Computed values

r2SCAN gives K2 N4 O12 Pd1 (space group P2₁/c) a unit cell volume (76 atoms) of 1176 Å³.